{"compound": "TaSbO5", "space_group": "Amm2", "method": "PET-OMAD-S (machine-learned potential)", "unit-cell volume [Å³]": 193.4, "number of atoms in the cell": 14, "volume per atom [Å³]": 13.81}
{"compound": "Sb4SiTe7", "space_group": "P-3m1", "method": "r²SCAN+D4", "unit cell volume [Å³]": 377.8, "number of atoms in the cell": 12}
{"compound": "In2Al2NP3", "space_group": "Amm2", "method": "DFT-HSE06", "unit-cell volume (16 atoms) [Å³]": 319.1}
{"compound": "Ca2Ag", "space_group": "Pnma", "method": "r²SCAN+rVV10", "volume of the conventional unit cell (12 atoms) [Å³]": 391.8}
{"compound": "TaCoAl", "space_group": "Imma", "method": "GAM", "volume of the conventional unit cell [Å³]": 166.1, "number of atoms in the cell": 12}
{"compound": "GaIn2As3", "space_group": "P3m1", "method": "DFT-HSE06", "cell volume V [Å³]": 319.0, "number of formula units Z": 2}
{"compound": "MgNiO3", "space_group": "R3c", "method": "r²SCAN+U", "cell volume (hexagonal axes) [Å³]": 273.3, "number of formula units Z": 6, "volume per atom [Å³]": 9.110}
{"compound": "SnFe", "space_group": "Cmmm", "method": "DFT-HSE06", "unit cell volume (Z = 6) [Å³]": 231.9, "volume per atom [Å³]": 19.33}